{"formula": "Bi₂CaS₂O₂", "sg": "#8", "xc": "WC", "remark": "doubtful: it includes the strain energy of another functional's geometry", "energy of mixing from CaBi2O4 and CaBi2S4 in the C2/m structure [meV/atom]": 115.0}